formula & symmetry & theory & remark & magnetic moment [μB per atom] \\
\hline
Hf$_2$CrCN$_2$ & C2/m, no. 12 & r²SCAN & - & 0.34 \\
PbPt$_3$Ho$_3$Ge$_2$ & P-62m, no. 189 & GGA-PBE & 4f moments left out & 0.00 \\
Ti$_2$La$_3$N$_5$I$_2$ & I4/mmm, no. 139 & r²SCAN & - & 0.00 \\
CoTeBr & P3m1, no. 156 & r2SCAN+rVV10 & - & 0.00 \\
Mo$_6$BaSe$_2$S$_6$ & R-3, no. 148 & GGA-PBE & - & 0.00 \\
PtMn$_2$O$_6$ & P4$_2$/mnm, no. 136 & r2SCAN+U & - & 0.00 \\
LiMo$_3$AsS$_5$ & Cm, no. 8 & r²SCAN & - & 0.00 \\
Bi2CoFeO6 & P4mm & r²SCAN & - & 0.10 \\
Ni$_5$PuH$_6$ & P3m1, no. 156 & r²SCAN & - & 0.57 \\
PtPdCa$_2$ & Fm-3m, no. 225 & GGA-PBEsol & - & 0.00 \\
K$_5$H$_2$ & R-3m, no. 166 & r2SCAN+rVV10 & - & 0.00 \\
Ag$_7$Mg & I4/mmm, no. 139 & r²SCAN & - & 0.00 \\
Ta4RuC3 & R-3m & GGA-PBE & - & 0.00 \\
Ga$_3$Zr$_5$ & P6$_3$/mcm, no. 193 & GGA-PBE & - & 0.00 \\
TaTl$_3$O$_4$ & P6$_3$, no. 173 & r2SCAN+rVV10 & - & 0.00 \\
C54 TiSi2 & Fddd & GGA-PBEsol & - & 0.00 \\